First-principles data

r²SCAN run on Si3C in P31m finished: average linear thermal expansion coefficient at 300 K = 2.792 ppm/K, mode-averaged Grüneisen parameter at T = 300 K = 0.605, Cp (300 K) = 69.00 J/(mol K), entropy at 298.15 K = 55.04 J/(mol K)
PBEsol run on rhombohedral magnesium telluride (MgTe) in R3m, rhombohedral finished: average linear thermal expansion coefficient at 300 K = 4.123 ppm/K, mode-averaged Grüneisen parameter at T = 300 K = 0.386, Cp (300 K) = 47.06 J/(mol K), entropy at 298.15 K = 77.24 J/(mol K); vs lab value: MgTe (phase not stated): standard entropy 74.5 J/(mol K) (298 K)
PBEsol run on cubic intermetallic PdAl2 in Fm-3m, cubic finished: average linear thermal expansion coefficient at 300 K = 9.635 ppm/K, mode-averaged Grüneisen parameter at T = 300 K = 1.537, Cp (300 K) = 70.02 J/(mol K), entropy at 298.15 K = 86.25 J/(mol K)
PET-OMAD-S (machine-learned potential) run on cubic Ga3BN4 in P-43m, cubic finished: average linear thermal expansion coefficient at 300 K = 3.532 ppm/K, mode-averaged Grüneisen parameter at T = 300 K = 0.846, Cp (300 K) = 129.84 J/(mol K), entropy at 298.15 K = 107.84 J/(mol K)